Simulation summary

Calculations on PdTe2 (Cmce) with r2SCAN+rVV10 yield a formation energy of -0.31 eV atom⁻¹. Measurements on PdTe2 (P-3m1) find a formation enthalpy of -75.75 kJ/mol (298.15 K, solution calorimetry).

With PET-MAD-S 1.6 (machine-learned potential), we obtain for VW2N3 (R32) a formation energy of -0.64 eV atom⁻¹.

With rev-vdW-DF2, we obtain for HfPt2S2Se4 (P-3m1) a formation energy of -0.81 eV atom⁻¹.

With r2SCAN meta-GGA, we obtain for tetragonal Sr2Ir2GaGe (#99) a formation energy of -0.63 eV atom⁻¹.

With r2SCAN+U, we obtain for trigonal Tl3Zn2NiF9 (#164) a formation energy of -2.30 eV atom⁻¹.

With r2SCAN meta-GGA, we obtain for hexagonal InMo3Se3 (#176) a formation energy of -0.52 eV atom⁻¹.

With HSE06 hybrid DFT, we obtain for trigonal Ti6CN2 (#162) (remark: doubtful) a formation energy of -1.19 eV atom⁻¹.

With r2SCAN+U, we obtain for trigonal ZnMn3Nb2O9 (#158) a formation energy of -2.48 eV atom⁻¹.

Calculations on TiVS3 (R-3) with r2SCAN meta-GGA yield a formation energy of -1.43 eV atom⁻¹.

Calculations on cubic HfNi4Pd (#216) with r2SCAN meta-GGA yield a formation energy of -0.43 eV atom⁻¹.

Calculations on orthorhombic Ir2Co3PtAl2 (#47) with r2SCAN meta-GGA yield a formation energy of -0.38 eV atom⁻¹.

Calculations on rhombohedral NbZn3Al3 (#166) with r2SCAN meta-GGA yield a formation energy of -0.20 eV atom⁻¹.

With r2SCAN+rVV10, we obtain for tetragonal Ag3Hg2In3Te8 (#81) a formation energy of -0.28 eV atom⁻¹.

Calculations on Rb4Sc3USe8 (R-3m) with r2SCAN+rVV10 yield a formation energy of -1.79 eV atom⁻¹.

Calculations on cubic DyRh3C (#221) with r2SCAN meta-GGA yield a formation energy of -0.58 eV atom⁻¹.

With r2SCAN meta-GGA, we obtain for monoclinic VTiWSi6 (#3) a formation energy of -0.43 eV atom⁻¹.

Calculations on triclinic ordered Cs2Te1.5S1.5 (#1) with r2SCAN meta-GGA yield a formation energy of -0.98 eV atom⁻¹.

With r2SCAN meta-GGA, we obtain for monoclinic NaLi3Pa2Se6 (#12) a formation energy of -1.53 eV atom⁻¹.

Calculations on orthorhombic ordered Zr0.25Ti0.75N (#65) with r2SCAN meta-GGA yield a formation energy of -1.89 eV atom⁻¹.

Calculations on K2MnCrN4 (C2) with r2SCAN meta-GGA yield a formation energy of -0.45 eV atom⁻¹.

Calculations on monoclinic Fe3Co (#10) with r2SCAN meta-GGA yield a formation energy of -0.10 eV atom⁻¹.

With r2SCAN meta-GGA, we obtain for NiAs-type scandium monotelluride a formation energy of -1.34 eV atom⁻¹.

With r2SCAN meta-GGA, we obtain for hexagonal BaThAs2 (#194) a formation energy of -1.59 eV atom⁻¹.

Calculations on monoclinic lanthanum niobate (#14) with r2SCANh yield a formation energy of -3.42 eV atom⁻¹.

With r2SCAN meta-GGA, we obtain for hexagonal Fe4GeAs (#189) a formation energy of 0.04 eV atom⁻¹.

Calculations on hexagonal Zr4SiC2P (#187) with r2SCAN meta-GGA yield a formation energy of -1.04 eV atom⁻¹.

Calculations on tetragonal MgCrSi4O10 (#130) with r2SCAN+U yield a formation energy of -2.94 eV atom⁻¹.

With DFT-LDA, we obtain for rhombohedral Ni2Ag3 (#166) (remark: doubtful: it includes the strain energy of another functional's geometry) a formation energy of 0.29 eV atom⁻¹.

Calculations on tetragonal ordered Cd0.25Zn0.75O (#115) with revTPSS yield a formation energy of -1.24 eV atom⁻¹.

With r2SCAN+rVV10, we obtain for triclinic ordered SnS0.5Se1.5 (#2) a formation energy of -0.47 eV atom⁻¹.

Calculations on cubic SnC2N4 (#224) with PET-MAD-S 1.6+D3(BJ) (machine-learned potential) yield a formation energy of 0.38 eV atom⁻¹.

With r2SCAN meta-GGA, we obtain for trigonal La2GdO3 (#164) a formation energy of -3.04 eV atom⁻¹.